Calculated properties

compound & space group & theory & result \\
\hline
Ag$_4$MgSn$_3$Sr$_2$ & P$\bar{4}$m2 & DFT-r2SCAN & ε$_1$ at 633 nm -4.1; imaginary part of the dielectric constant at a wavelength of 633 nm 10 \\
Cs$_2$NaP & P6$_3$/mmc & BLYP+D3(BJ) & second-order elastic constant C$_{33}$ 15.20 GPa; second-order elastic constant C$_{44}$ 12.64 GPa; Voigt-Reuss-Hill Poisson ratio ν$_{VRH}$ 0.263; longitudinal wave velocity of the polycrystalline aggregate 2.748 km/s; transverse elastic wave velocity in the polycrystal 1.558 km/s; elastic-constant Debye temperature T$_D$ 155.0 K \\